First-principles data

DFT-HSE06 run on monoclinic BiNi3O6 [C2/m, #12] finished: calculated minimum direct energy gap = 0.46 eV